Simulation summary

| Crystal | Symmetry | Functional | Result |
|---|---|---|---|
| Ge7 Se8 Sn1 | Cm, No. 8 | optB88-vdW | cell volume V 837.8 Å³; number of formula units Z 2 |
| Br4 Cd3 Cl2 | P-1, No. 2 | rev-vdW-DF2 | conventional cell volume (Z = 1) 250.7 Å³ |
| Ba2 P3 Pd7 Zn1 | I-4m2, No. 119 | r2SCAN | cell volume V 483.1 Å³; number of formula units Z 2; volume per atom 18.58 Å³ |
| Cu1 Ni2 Sb1 | Fm-3m, No. 225 | BEEF-vdW | unit cell volume (Z = 4) 218.4 Å³ |
| Ga5 In1 Sn4 | P4/mmm, No. 123 | r2SCAN | unit-cell volume 227.0 Å³; number of atoms in the cell 10 |
| Au1 Pt1 Sn4 | P4/mmm, No. 123 | GAM | unit cell volume (6 atoms) 155.4 Å³ |
| Pt2 Si2 Zn1 | C2/m, No. 12 | r2SCAN+SOC | cell volume (10 atoms) 160.1 Å³; volume per atom 16.01 Å³ |
| Ba1 O1 S1 Zn1 | Cmcm, No. 63 | PBEsol | cell volume 301.9 Å³; number of atoms in the cell 16 |
| Sb1 Te2 | C2/m, No. 12 | rVV10 | unit-cell volume (Z = 8) 849.4 Å³ |
| As2 Ga3 In1 Sb2 | Amm2, No. 38 | optB88-vdW | cell volume (16 atoms) 451.5 Å³ |
| LuIn3 | Pm-3m | r2SCAN | conventional cell volume 95.16 Å³; number of atoms in the cell 4 |
| C1 Cr2 N3 Ta2 | C2/m, No. 12 | MACE-MPA-0 (machine-learned potential) | volume of the unit cell 151.3 Å³; number of formula units Z 2 |